Computed values

According to r²SCAN, MgZn₇Se₈ [F4̄3m, cubic] has a unit cell volume of 1482 Å³, a number of atoms in the cell of 64 and a volume per atom of 23.16 Å³.
At the PBEsol level, Fe5Al3 [Immm] shows a cell volume (Z = 2) of 178.0 Å³ and a volume per atom of 11.13 Å³.
According to r²SCAN, La4Au2O9 [Pbcn] has a volume of the conventional unit cell of 931.8 Å³ and a number of atoms in the cell of 60.
According to MACE-MPA-0 (machine-learned potential), NbMo₂ [Fmmm, orthorhombic] has a volume of the unit cell of 197.3 Å³ and a number of formula units Z of 4.
At the LDA level, Sr₂CdO₃ [P3̄m1, trigonal] shows a unit cell volume of 88.49 Å³ and a number of formula units Z of 1.
At the r²SCAN level, LaAu [Pnma, orthorhombic] shows a cell volume V (8 atoms) of 220.4 Å³ and a volume per atom of 27.54 Å³.
At the HSE06+D3(BJ) level, hexagonal GaTe [P63/mmc] shows a unit cell volume (Z = 4) of 228.7 Å³ and a volume per atom of 28.58 Å³.
According to r²SCAN, CaPb2TeO6 [C2/c] has a unit cell volume of 575.6 Å³, a number of formula units Z of 4 and a volume per atom of 14.39 Å³.
According to r2SCAN+rVV10, Ag₂MnHfSe₄ [Pm, monoclinic] has a volume of the unit cell of 180.9 Å³ and a number of formula units Z of 1.
At the r²SCAN level, Zn₃MnCr₈Se₁₆ [R3m, rhombohedral] shows a cell volume V (hexagonal axes, Z = 3) of 1770 Å³ and a volume per atom of 21.07 Å³.
According to bond-order (force field), CdZnTe2 [Pmm2] has a volume of the conventional unit cell (12 atoms) of 367.3 Å³.
At the MACE-MPA-0+D3(BJ) (machine-learned potential) level, nevskite (BiSe) [P3̄m1, trigonal] shows a volume of the unit cell (12 atoms) of 351.9 Å³.
According to r2SCAN+rVV10, La₃SiN [Pnma, orthorhombic] has a conventional cell volume (Z = 4) of 498.2 Å³.
At the r2SCAN+U+rVV10 level, Fr₂MnCl₅ [I4mm, tetragonal] shows a cell volume V of 546.9 Å³ and a number of atoms in the cell of 16.
According to r²SCAN, Y₂CdP₂Br₂ [R3m, rhombohedral] has a unit cell volume (hexagonal axes) of 1236 Å³ and a number of atoms in the cell of 42.
According to r2SCAN+rVV10, Rb₄Sm₃BiS₈ [R3̄m, rhombohedral] has a volume of the unit cell (hexagonal axes) of 1354 Å³, a number of formula units Z of 3 and a volume per atom of 28.21 Å³.
According to LDA, SnC [P6₃mc, hexagonal] has a unit cell volume of 127.1 Å³ and a number of atoms in the cell of 8.
According to PBEsol, GdHO2 [P21/m] has a conventional cell volume (8 atoms) of 90.62 Å³.
At the r2SCAN+U level, Nb₄VO₁₂ [P1, triclinic] shows a conventional cell volume of 214.7 Å³ and a number of atoms in the cell of 17.
According to PBE+D3(BJ), Al₂TeSe [R3m, rhombohedral] has a unit cell volume (hexagonal axes) of 329.5 Å³ and a number of formula units Z of 3.
At the PBEsol level, Tl2Ga2SeS3 [Pma2] shows a cell volume V of 376.6 Å³ and a number of formula units Z of 2.
According to r²SCAN, Ti5AuIn4 [P4/mmm] has a unit-cell volume of 184.6 Å³ and a number of atoms in the cell of 10.
At the HSE06 level, CaLaIr [P3m1, trigonal] shows a volume of the conventional unit cell of 100.2 Å³ and a number of atoms in the cell of 3.
At the r2SCAN+D3(BJ) level, Na2HOCl [P4mm] shows a volume of the conventional unit cell (Z = 1) of 74.59 Å³.